{"formula": "Sc₄CBiSb", "sg": "Cmcm, orthorhombic", "xc": "r2SCAN", "sizes of spin moments (with spin-orbit coupling, Sc) [μB]": 0.17, "net spin moment (with spin-orbit coupling) [μB per formula unit]": 1.36}
{"formula": "Sr contact on InGaAs₂ (001)", "xc": "r2SCAN", "interface energy [J/m²]": -3.13}
{"formula": "Bi2(SO4)3", "sg": "C2/c", "case": "electrons", "xc": "HSE06 + spin-orbit coupling", "remark": "The electrons are so heavy that they may hop rather than move in bands, which the calculation assumes", "Seebeck coefficient at 600 K (doping 1e+18 per cm³) [μV/K]": -765, "Seebeck coefficient at 600 K (doping 1e+19 per cm³) [μV/K]": -566, "Seebeck coefficient at 600 K (doping 1e+20 per cm³) [μV/K]": -368, "Seebeck coefficient at 600 K (doping 1e+21 per cm³) [μV/K]": -173}
{"formula": "AcSF", "sg": "P4/nmm, tetragonal", "case": "N on the S site", "xc": "HSE06", "remark": "further charges may be stable", "transition level above valence band (+3/+2) [eV]": 0.16, "transition level below conduction band (+3/+2) [eV]": 2.75, "transition level above valence band (+2/+1) [eV]": 1.45, "transition level below conduction band (+2/+1) [eV]": 1.46, "transition level above valence band (+1/-1) [eV]": 1.60, "transition level below conduction band (+1/-1) [eV]": 1.32}